Calculated properties

## AuAgY₂O₄ (space group P6̄m2, no. 187)
r2SCAN meta-GGA results
highest polar LO phonon frequency: 680 cm^-1

## CoTiP₂O₈ (space group P1̄, no. 2)
r²SCAN+U and HSE06 results
highest polar LO phonon frequency: 1300 cm^-1